Simulation summary

formula	space group	system	method	remark	result
V(110) [Im-3m] on top of La2O3(0001) [P-3m1]	-	-	r2SCAN+rVV10	-	d_min (film–substrate) 1.99 Å; interfacial dipole shift 2.86 eV
Ag2ClF2	Fddd	-	hybrid DFT (HSE06)	-	max. abs. magnetic moment per Ag atom (within atomic spheres) 0.27 μ_B; max. abs. magnetic moment per Cl atom (within atomic spheres) 0.19 μ_B
ordered Mg0.4Hg0.4Zn0.2Se	R3m	-	DFT (PBEsol)	-	softest optical mode frequency at q = 0 (negative if unstable) 17.55 cm-1
Zr2ON2	P1	-	r2SCAN shifted to the HSE06 gap	-	n(589 nm) at 42° from the a axis 2.67; refractive index at 589 nm for light polarized at 32° to b 2.69; index of refraction at 589 nm for light polarized 45° from the c-axis 2.71
CaBa2C6O6N6	R-3	at a temperature of 600 K	DFT (r2SCAN)	-	lattice thermal conductivity (κ_l) along [100] 1.6 W m-1 K-1; lattice thermal conductivity along [010] 1.6 W m-1 K-1; lattice thermal conductivity κ_l in the c direction 1.2 W m-1 K-1
Al2Se3	Cc	vacant Se site (VSe), Wyckoff position 4a at (0.36, 0.41, 0.12), chemical potentials most favourable to the defect	r2SCAN with HSE06 band edges	further charges may be stable	formation energy (E_F = E_g/2) 1.47 eV
Zr4Mg	I4/m	-	DFT (r2SCAN)	-	product of resistivity and electron mean free path along the least favourable axis 18.7 ×10⁻¹⁶ Ω m²; transport spin polarization -1 %
PtRuCoTa	Pmmm	-	DFT (r2SCAN)	-	average Bader charge of Ta 1.54 e; average Bader charge of Co 0.09 e; average Bader charge of Ru -0.46 e; average Bader charge of Pt -1.16 e